Computed values

crystal & space group & functional & E_hull [meV atom⁻¹] & cohesion energy [eV/atom] & DOS(E_F) [per eV per atom] & bare electronic specific heat coefficient γ [mJ/(mol K²)] & crystallographic density D_x [g/cm^3] & E_form (SOC) [eV/atom] \\
\hline
Y2HfSi2 & P4/mbm & DFT (r2SCAN) & 103 & 5.51 & 0.75 & 8.80 & 6.25 & -0.724 \\